## PbB2O3F2 in P31m
HSE06 results
electronic permittivity: 3.14
refractive index: 1.77
birefringence: 0.005
reflectance below the gap: 0.078
electronic polarisability: 8.33 Å³ per formula unit